First-principles data

When CoCu4Al5 (C2/m) is calculated with r2SCAN, the E_f is -0.25 eV atom⁻¹. When CoNi (P4/nmm) is calculated with r²SCAN+rVV10 (remark: doubtful: it includes the strain energy of another functional's geometry), the E_f is -0.01 eV atom⁻¹. We ran r²SCAN, corrected for spin-orbit coupling on alpha-Mg₃Bi₂ (P3̄m1) and found that its E_f is -0.29 eV atom⁻¹. Experiment gives Mg3Bi2 (P-3m1) a formation enthalpy of -126.8 kJ/mol. We ran r²SCAN+rVV10 on CaNi₂Ge₂ (I4/mmm) and found that its E_f is -0.57 eV atom⁻¹. We ran r2SCAN on La₃Ni₃Al₂ (Pnma) and found that its E_f is -0.45 eV atom⁻¹. We ran r²SCAN+U on RbNp(SO4)2 (P21/c) and found that its E_f is -2.29 eV atom⁻¹. When Sr₄ZnO₅ (I4) is calculated with MACE-MPA-0 (machine-learned potential), the E_f is -2.50 eV atom⁻¹. We ran PET-OMat-S (machine-learned potential) on Fe₂Co₂Pd₅Au₃ (Cm) and found that its E_f is -0.02 eV atom⁻¹. We ran r²SCAN+rVV10 on SrSb₂Te₄ (P3₁21) and found that its E_f is -0.62 eV atom⁻¹. When Au2HgSiTe4 (I-42m) is calculated with PBEsol, the E_f is -0.02 eV atom⁻¹. When FeRh₂Zn (P4/mmm) is calculated with PET-OMat-S (machine-learned potential), the E_f is -0.25 eV atom⁻¹. We ran HSE06 on BeCd3Se4 (I-42m) and found that its E_f is -0.77 eV atom⁻¹. When Nd2Ru3IrB4 (P-4m2) is calculated with r2SCAN, the E_f is -0.60 eV atom⁻¹. We ran r2SCAN on Pt₃CuAu₅ (P31m) and found that its E_f is -0.02 eV atom⁻¹. We ran r2SCAN on BaC6Te (R3c) and found that its E_f is 1.01 eV atom⁻¹. We ran PBEsol on KNO₃ (R32) and found that its E_f is -1.11 eV atom⁻¹. Experimentally, KNO3 (α, orthorhombic, G0_2, Pnma) has a formation enthalpy of -494.63 kJ/mol (298 K). When HfTaAsP (P63mc) is calculated with MS2, the E_f is -0.86 eV atom⁻¹. When ScBS₃ (C2/m) is calculated with PET-OMAD-S (machine-learned potential), the E_f is -1.06 eV atom⁻¹. When Fe₄Cd₃Ge (P4/mmm) is calculated with AM05 (remark: doubtful: it includes the strain energy of another functional's geometry), the E_f is 0.27 eV atom⁻¹. When NiGe (F-43m) is calculated with MACE-MPA-0 (machine-learned potential), the E_f is 0.29 eV atom⁻¹. We ran r2SCAN on AgMg₅O₆ (C2/m) and found that its E_f is -2.42 eV atom⁻¹. We ran LDA on RhPt₃ (Pmmn) (remark: doubtful: it includes the strain energy of another functional's geometry) and found that its E_f is 0.06 eV atom⁻¹. We ran r2SCAN on Gd₃NbO₄S₃ (Pna2₁) and found that its E_f is -2.95 eV atom⁻¹. We ran r²SCAN+rVV10 on Zr₃SeS₅ (Cm) and found that its E_f is -1.64 eV atom⁻¹. When Li₂Ba₃Te₂F₄ (I4/mmm) is calculated with r2SCAN, the E_f is -3.02 eV atom⁻¹. When HfInS₂ (R3̄m) is calculated with RPA@r²SCAN, the E_f is -1.30 eV atom⁻¹. When TiSe₂ (R3̄m) is calculated with r²SCAN+rVV10, the E_f is -1.27 eV atom⁻¹. We ran r2SCAN on Ti₄Cr₂C₃P₃ (C2/c) and found that its E_f is -0.83 eV atom⁻¹. When NbWAl₆ (Cmmm) is calculated with LAK (remark: doubtful: it includes the strain energy of another functional's geometry), the E_f is -0.32 eV atom⁻¹. When Cd₄PbS₄Se (R3m) is calculated with PBEsol, the E_f is -0.55 eV atom⁻¹. When Au₆In₂Bi (C2/m) is calculated with PBEsol, the E_f is -0.05 eV atom⁻¹. When Cs2MoO2S2 (C2/c) is calculated with r²SCAN+rVV10, the E_f is -1.76 eV atom⁻¹.